| Crystal | Symmetry | Functional | Remark | Result |
|---|---|---|---|---|
| InTi8Sn7F48 | Cmmm | r²SCAN | - | magnetic moment 0.00 μB/formula unit |
| NiAs-type CrTe | P63/mmc | HSE | - | net magnetic moment per formula unit 4.0 μB |
| HfNCl | P4/nmm, tetragonal | r²SCAN+rVV10 | - | net moment per formula unit 0.00 μB |
| GdYBiSc₃O₆(O₂)₃ | P1, triclinic | r²SCAN | the magnetic order is undecided | net moment 7.00 μB per formula unit |
| Sr₂Ca₂Fe₄O₁₁ | C2, monoclinic | r²SCAN+U | - | net moment 0.00 μB per formula unit |
| Li₈Fe₃Pt₃Si₂ | R32, rhombohedral | GGA-PBE | another spin order may be lower | magnetic moment 6.62 μB/formula unit |
| Ba₃Sc(CO₃)F₇ | Cmcm, orthorhombic | HSE06+D3 | - | net magnetic moment per formula unit 0.00 μB |
| GaPdMn₂N | P4/mmm, tetragonal | rSCAN | not the ground state; doubtful: it relaxed to a cell whose proportions differ from the given one's by over 8% | net magnetic moment 7.37 μB/formula unit |
| AgGdTe₂ | P3m1, trigonal | r²SCAN | - | magnetic moment 0.00 μB/formula unit |
| K₂BiFeO₆ | Fm-3m, cubic | r²SCAN | - | total magnetic moment 4.08 μB per formula unit |
| MnV4O12 | C2 | r²SCAN+U | - | net magnetic moment per formula unit 0.00 μB |
| VPt₂Se₆ | P-3m1, trigonal | r²SCAN+D3(BJ) | another spin order may be lower | magnetic moment per formula unit 1.28 μB |